Computed values

strontium zinc nitride Sr2ZnN2 (space group I4/mmm, tetragonal) | DFT-r2SCAN | Frohlich constant for electrons: 1.33 | binding energy of the electron polaron: 61 meV | conduction-band polaron mass: 0.48 m_e | dimensionless Fröhlich hole–phonon coupling constant: 2.16 | E_bind of the hole polaron: 104 meV | h⁺ polaron eff. mass: 2.1 m_e